tetragonal chalcocite (copper(I) sulfide), Mg_Cu defect
functional: r²SCAN with HSE06 band edges
(0/+) level relative to the valence band maximum: 1.72 eV
(0/+) level's depth below the conduction band minimum: 0.02 eV

calcium magnesium tungstate (Ca₂MgWO₆) (space group No. 14)
functional: HSE06
ΔEf: -2.80 eV/atom

LiAgMnCl₆ (space group No. 163)
functional: HSE06
largest sphere-integrated Mn moment magnitude: 3.37 Bohr magnetons

Bi₂ZnF₁₁ (space group No. 72)
functional: r²SCAN
imaginary part of the interband dielectric function at 0.5 eV: 5.1
imaginary part of the interband dielectric function at 0.75 eV: 1.5
imaginary part of the interband dielectric function at 1 eV: 0.59
imaginary part of the interband dielectric function at 1.25 eV: 0.25
imaginary part of the interband dielectric function at 1.5 eV: 0.08
imaginary part of the interband dielectric function at 2 eV: 0.05

Ag₂HgSnS₃Se (space group No. 8), +2% uniaxial strain along [010], other dimensions held
functional: PBEsol
remark: without LO-TO splitting
ω_max(Γ): 312 1/cm

La₃ZnAlS₇ (space group No. 173), Li_Zn defect, in the growth that favours it most
functional: r²SCAN with HSE06 band edges
remark: further charges may be stable
formation energy (EF = Eg/2): -0.05 eV

Ag₂CoCr₂S₆ (space group No. 12)
functional: r²SCAN
spin polarization of the current: 93 %

CaPdRuGe2 (space group I-4m2), Pt substituting for Pd, 1 in 5
functional: mBEEF
remark: doubtful: it includes the strain energy of another functional's geometry
energy of substitution: -0.34 eV